Computed values

Crystal & Symmetry & Theory & Compression modulus [GPa] \\
\hline
Nb2Co12P7 & P-6 & r2SCAN & 241 \\
Sc6SbAs2Te3 & C2/m & r2SCAN & 73 \\
ZnBeSe2 & I-42d & r²SCAN+rVV10 & 74 \\
Ti2Rh2Sn & P4/mbm & r2SCAN & 171 \\
W4TiC5 & Amm2 & PBEsol & 360 \\
ScTiTaO6 & P42nm & r2SCAN & 209 \\
Mg2PtAu6 & C2/m & r2SCAN & 137 \\
La2RhPd & P21/m & r2SCAN & 74 \\